GaAlN2 [No. 156]
functional: PET-MAD-S 1.6+D3(BJ) (machine-learned potential)
conventional cell volume: 43.21 Å³
number of formula units Z: 1

CoNiRu6 [No. 65]
functional: r²SCAN
remark: doubtful
conventional cell volume (16 atoms): 216.2 Å³

Ga2C [No. 119]
functional: r²SCAN
conventional cell volume: 103.4 Å³
number of formula units Z: 2
volume per atom: 17.24 Å³

K2NiF4-type Cs2CdCl4 [I4/mmm]
functional: r²SCAN
conventional cell volume (14 atoms): 475.3 Å³
volume per atom: 33.95 Å³

K3O(N3) [No. 14]
functional: r²SCAN+rVV10
conventional cell volume: 271.7 Å³
number of formula units Z: 2
volume per atom: 19.41 Å³

MoTeSe [No. 62]
functional: r²SCAN+rVV10
conventional cell volume: 286.6 Å³
number of formula units Z: 4

MnNpTiO6 [No. 163]
functional: r²SCAN+U
conventional cell volume: 221.4 Å³
number of atoms in the cell: 18

La2ScTiO6 [No. 14]
functional: r²SCAN
conventional cell volume: 257.7 Å³
number of formula units Z: 2

ScInSi2O7 [No. 5]
functional: SevenNet-l3i5 (machine-learned potential)
conventional cell volume: 267.1 Å³
number of formula units Z: 2

Sr2RuZnN [No. 123]
functional: r²SCAN
conventional cell volume (Z = 1): 109.9 Å³
volume per atom: 21.99 Å³

hcp palladium
functional: GFN1-xTB (tight binding)
conventional cell volume: 31.74 Å³
number of atoms in the cell: 2

ordered In0.5Ga0.5Sb0.25As0.75 [No. 160]
functional: SevenNet-0+D3(BJ) (machine-learned potential)
conventional cell volume (hexagonal axes): 649.4 Å³
number of atoms in the cell: 24
volume per atom: 27.06 Å³

WCo2Cu [No. 156]
functional: PBEsol
conventional cell volume (Z = 1): 49.02 Å³

SrSnP [No. 129]
functional: optB86b-vdW
conventional cell volume: 169.4 Å³
number of atoms in the cell: 6

Ga2AlN3 [P3m1]
functional: MACE-MPA-0 (machine-learned potential)
conventional cell volume (6 atoms): 67.97 Å³
volume per atom: 11.33 Å³

CoCuAl3 [I4mm]
functional: r²SCAN
remark: doubtful: a missing or small moment may come from starting with too little spin, or none
conventional cell volume (Z = 2): 128.2 Å³